First-principles data

rhombohedral Br8CsGa2Rb (R-3) by r2SCAN+rVV10 -> in-plane (ab) hole effective mass 7.5 m_e, m*h,∥c 6.8 m_e